Simulation summary

Crystal & Symmetry & Theory & Result \\
\hline
Sc$_{2}$Mg$_{3}$Ni$_{2}$ & Cmmm & r2SCAN & energy above the ground-state hull 0.0 meV atom⁻¹; energy of cohesion 3.49 eV/atom; electronic density of states at the Fermi level N(E$_{F}$) 0.50 per eV per atom; bare electronic specific heat coefficient γ 8.26 mJ/(mol K²); mass per unit volume 3.48 g/cm3 \\
ZnRhCl$_{6}$ & R$\bar{3}$ & PBEsol+DMFT & linear specific heat coefficient γ 21.312 mJ/(mol K²) \\